Simulation summary

Task: estimate the DFT (r2SCAN) result for CuAgAl2 (Cmcm).
Answer: plasma frequency 5.40 eV, rms Fermi velocity 7.51 ×10⁵ m/s, resistivity times mean free path 14.8 ×10⁻¹⁶ Ω m², lowest plasma frequency 4.97 eV, highest plasma frequency 5.89 eV and resistivity times mean free path along best axis 12.5 ×10⁻¹⁶ Ω m²

Task: estimate the DFT (r2SCAN) result for InB3O6 (C2).
Answer: largest harvesting figure 31.7 GPa

Q: What does hybrid DFT (HSE06) give for orthorhombic RaYInO4 (Pca21, #29)?
A: The volume is 16.4 Å³/atom.

Q: What does r²SCAN+rVV10 give for a statistically disordered mixed crystal of GaP0.111Sb0.889 (F-43m, #216)?
A: The mean nearest neighbour distances (Ga–Sb) is 2.64 Å and the mean nearest neighbour distances (Ga–P) is 2.42 Å.

Q: What does phonons alone in r²SCAN, at 300 K give for rhombohedral ScNbC2 (R-3m, #166)?
A: The mean free path of electrons at 300 K in r2SCAN, with any correction for spin-orbit coupling is 11.8 nm and the phonon-limited resistivity at 300 K in r2SCAN, with any correction for spin-orbit coupling is 25.41 μΩ cm.

Task: estimate the DFT (r2SCAN) result for Nb4AlC2 (P63/mmc).
Answer: density 6.98 g/cm³, energy above competing phases -5 meV/atom, cohesive energy 6.97 eV/atom and states at Fermi level 0.25 per eV per atom

Task: estimate the r²SCAN+rVV10 result for rhombohedral ThMo6Se8 (R-3, #148) (gap: HSE06, wavelength: 1550, thickness: 500).
Answer: calculated Kane energy of the transition across the least direct gap 0.30 eV

Q: What does DFT (r2SCAN) give for orthorhombic MnSn2S4 (Cmmm, #65)?
A: The mean Bader charge (Mn) is 1.30 e, the mean Bader charge (Sn) is 1.32 e and the mean Bader charge (S) is -0.99 e.

Task: estimate the r²SCAN+U result for rhombohedral NaLi2NpBr6 (R3, #146).
Answer: energy above hull 38 meV/atom and density 4.37 g/cm³

Q: What does r²SCAN+rVV10 give for monoclinic C16H14Ag2CuN6 (C2/c, #15)?
A: The hole mass (along [101]) is 0.40 m_e, the hole mass (at 10° from [10−1]) is 16 m_e and the hole mass (along b) is 29 m_e.

Task: estimate the r²SCAN+U result for Co2O3 (Pbca).
Answer: highest phonon frequency 749 cm-1, highest longitudinal phonon frequency at gamma 749 cm-1, mean phonon frequency 488 cm-1, Debye temperature of the mean phonon frequency 936 K, widest phonon gap 31 cm-1 and zero point energy 90.8 meV/atom

Q: What does r²SCAN+rVV10 shifted to the HSE06 gap give for orthorhombic Se2Br2 (Aea2, #41)?
A: The refractive index at long wavelengths is 2.52, the electronic permittivity is 6.34, the refractive index at 589 nm is 2.85, the birefringence at long wavelengths is 0.428, the birefringence at 589 nm is 0.516 and the onset of direct absorption at 1 per μm is 2.59 eV.